r2SCAN+rVV10 predicts that the (001) surface of BaAu2Se2 in I4_1/amd (top layer a half layer of Au, then Se) has an outward relaxation of surface Au atoms relative to the slab center of -2.11 angstrom.